{"compound": "HgZn2Se3", "space_group": "C2", "method": "PET-OMat-S (machine-learned potential)", "ΔHf [eV per atom]": -0.41}